Calculated properties

Crystal; Space group; Functional; Magnetic moment [μB/formula unit]
Sc2TaCo5B2; P4/mbm, no. 127; r²SCAN; 1.14